At the SevenNet-l3i5 (machine-learned potential) level, ScBiO3 (R32) shows a volume of the unit cell (hexagonal axes, Z = 6) of 430.4 Å³.

At the r2SCAN level, PdPt2Bi (Imma) shows a cell volume V (16 atoms) of 286.4 Å³ and a volume per atom of 17.90 Å³.

At the r²SCAN+U level, Li7Fe6O13 (R-3, #148) shows a volume of the unit cell (hexagonal axes) of 697.3 Å³ and a number of atoms in the cell of 78.

At the HSEsol level, Rb4Sr4AsPBi2 (I4mm) shows a unit-cell volume (24 atoms) of 1001 Å³.

According to r²SCAN+U, Mn3Cr2Si3O12 (Ia-3d, #230) has a unit cell volume of 1635 Å³ and a number of formula units Z of 8.

According to r²SCAN0, chiolite (Na5Al3F14) has a unit cell volume (Z = 2) of 494.1 Å³.

At the r²SCAN+D3(BJ)-ATM level, L-cysteine form I (C3H7NO2S) shows a unit cell volume (Z = 4) of 521.2 Å³.

According to r2SCAN, NbMoGeAs3 (Cm, #8) has a unit cell volume of 211.0 Å³ and a number of formula units Z of 2.

According to PBE+rVV10L, Ru3Co (Imm2) has a unit cell volume (8 atoms) of 102.8 Å³ and a volume per atom of 12.85 Å³.

At the HSE06 level, RbNbAsO5Cl (P4/nmm, #129) shows a volume of the unit cell (18 atoms) of 352.7 Å³ and a volume per atom of 19.60 Å³.

At the PBEsol level, Na2AlH5 (P4/mmm) shows a cell volume V of 96.37 Å³, a number of formula units Z of 1 and a volume per atom of 12.05 Å³.

At the r²SCAN+rVV10 level, Cs2CoMnSe4 (C2/c) shows a unit cell volume of 971.5 Å³ and a number of atoms in the cell of 32.